First-principles data

When Co3O5F (space group Pmn21) is calculated with r2SCAN+U, the elastic constant (C44) is 180 GPa, the elastic constant (C55) is 104 GPa and the elastic constant (C66) is 118 GPa.
We ran DFT-r2SCAN on Li2AuTl intermetallic (space group F-43m) and found that its states at the Fermi level is 0.30 per eV per atom.
We ran r2SCAN+U on the sodium lead cobalt oxide Na2PbCoO4 (space group I-4) and found that its electron mass (in the ab plane) is 0.40 m_e and its electron mass (along c) is 0.18 m_e.
We ran DFT-r2SCAN on La2Cu7Al intermetallic (space group P-4m2) and found that its shear modulus is 15.9 GPa, its Young's modulus is 45.1 GPa, its Poisson ratio is 0.42, its density is 7.16 g/cm³, its hydrostatic bulk modulus is 91.3 GPa and its universal anisotropy index is 3.2.
We ran r2SCAN-L on CdCu2GeS4 (space group Pmn21) (at 12 GPa) and found that its median energy of the optical transitions is 5.455 eV.
We ran DFT-r2SCAN on Y2Sc3Rh2 intermetallic (space group C2/m) and found that its site moments (Y) is 0.09 μB.
We ran DFT-r2SCAN on Zr2Co2Ga intermetallic (space group C2/c) and found that its electrons per atom (filled shells, Zr 4d) is 3.1, its band centre from the Fermi level (filled shells, Zr 4d) is -2.22 eV, its electrons per atom (filled shells, Co 3d) is 7.8, its band centre from the Fermi level (filled shells, Co 3d) is -2.19 eV, its electrons per atom (filled shells, Ga 4s) is 1.2 and its band centre from the Fermi level (filled shells, Ga 4s) is -7.21 eV.
When the titanium iridium niobium oxide Ti6IrNbO16 (space group C2/m) (gap: HSE06, wavelength: 248, period: 100, width: 30, height: 150) is calculated with r2SCAN with the gap of HSE06, with independent particles, the film's refractive index n at 248 nm is 2.92 and the film's extinction coefficient k at 248 nm is 1.32.